DFT-r2SCAN run on Tl2P2S6 (Immm) finished: M_tot per f.u. = 0.00 Bohr magnetons
B1WC run on ReTe2Cl12 (P-1) (remark: other calculations of this phase find no net moment) finished: M_tot per f.u. = 3.0 Bohr magnetons